Task: estimate the r2SCAN+D3 result for InSSe₂Zr(0001) (P3̄m1).
Answer: surface energy per unit area 0.16 J/m2

Task: estimate the r2SCAN+rVV10 result for AsSbSr(102̄) (P2₁/m) (terminated by Sb over Sr).
Answer: surface energy per unit area 0.59 J/m2